Calculated properties

Formula	Symmetry	Method	Remark	Result
YbTe	Fm-3m	r2SCAN	-	cell volume (Z = 4) 246.6 Å³
ZrTi2O	Cmmm, No. 65	PET-OMAD-S (machine-learned potential)	-	cell volume (16 atoms) 233.7 Å³; volume per atom 14.61 Å³
MoSb2	Pnnm	MACE-MPA-0 (machine-learned potential)	-	cell volume (6 atoms) 142.4 Å³
Hf2PdSi2	C2/m, No. 12	SevenNet-l3i5 (machine-learned potential)	-	cell volume 336.1 Å³; number of atoms in the cell 20
InGa5P3Sb3	P3m1, No. 156	PBEsol	-	cell volume (12 atoms) 301.2 Å³
sodium hydrosulfide	P4/nmm, No. 129	rev-vdW-DF2	-	cell volume (6 atoms) 113.4 Å³
ordered In0.75Al0.25P0.75Sb0.25	Cm, No. 8	PBEsol	-	cell volume (16 atoms) 418.7 Å³
Al12Si	Im-3, No. 204	r2SCAN	-	cell volume 430.8 Å³; number of atoms in the cell 26
ScZr4Cd	Cmmm	HSE06	doubtful: it relaxed to a cell whose proportions differ from the given one's by over 8%	cell volume (Z = 2) 278.8 Å³; volume per atom 23.23 Å³
gamma-vanadium dihydride	-	r2SCAN	-	cell volume 73.40 Å³; number of formula units Z 4; volume per atom 6.116 Å³
face-centered cubic potassium	-	r2SCAN	-	cell volume (4 atoms) 306.6 Å³
Sn5Se6	C2/m, No. 12	r²SCAN+rVV10	-	cell volume 594.9 Å³; number of formula units Z 2; volume per atom 27.04 Å³
antiperovskite Ca3NBi	-	PBEsol	-	cell volume 114.0 Å³; number of atoms in the cell 5
CmAg5	F-43m, No. 216	r2SCAN	-	cell volume (24 atoms) 475.7 Å³
LiUSe2	R-3m, No. 166	HSE06	-	cell volume (hexagonal axes, Z = 3) 295.6 Å³; volume per atom 24.63 Å³
PtCu3	Pm-3m, No. 221	PW91	-	cell volume 51.75 Å³; number of formula units Z 1